MnPtS₄ (space group P2/m) by rev-vdW-DF2 → conventional cell volume (Z = 1) 106.7 Å³, volume per atom 17.79 Å³